[r2SCAN with hybrid band edges] amorphous Sc0.6Ti0.4O1.7 on 4H-SiC (remark: a learned potential made the glass): hole tunneling barrier = 2.348 eV
[r2SCAN with HSE06 band edges] Nb₃Cu/a-HfO₂ stack (remark: a learned potential made the glass; doubtful): p-type SBH = 4.108 eV
[r2SCAN with HSE06 band edges] MgPb/a-Al₂O₃ stack (remark: a learned potential made the glass; doubtful): p-type SBH = 4.90 eV
[r2SCAN with HSE06 band edges] HfV/a-HfO₂ stack (remark: a learned potential made the glass; doubtful): p-type SBH = 4.247 eV
[r2SCAN with hybrid band edges] a-Nd₀.₆Hf₀.₄O₁.₇/GaN gate stack (remark: a learned potential made the glass; 4f levels left out): hole tunneling barrier = 0.808 eV
[r2SCAN with hybrid band edges] a-B₀.₈La₀.₂O₁.₅/GaN gate stack (remark: a learned potential made the glass): hole tunneling barrier = 1.448 eV
[r2SCAN with HSE06 band edges] Pt₃Ga/a-SiO₂ stack (remark: a learned potential made the glass; doubtful): p-type SBH = 4.372 eV
[r2SCAN with HSE06 band edges] Ti₃Ir/a-ZrO₂ stack (remark: a learned potential made the glass; doubtful): p-type SBH = 4.20 eV
[r2SCAN with HSE06 band edges] largely disordered SrTa on amorphous ZrO2 with 7 O/nm² between them (remark: a learned potential made the glass; doubtful): p-type SBH = 4.349 eV
[r2SCAN with HSE06 band edges] crystalline HfWN2 on amorphous HfSiO4 (remark: a learned potential made the glass; doubtful): p-type SBH = 3.901 eV
[r2SCAN with HSE06 band edges] AgTi/a-HfO₂ stack (remark: a learned potential made the glass; doubtful): p-type SBH = 4.27 eV
[r2SCAN with HSE06 band edges] Au₃Ir/a-HfSiO₄ stack (remark: a learned potential made the glass; doubtful): p-type SBH = 3.64 eV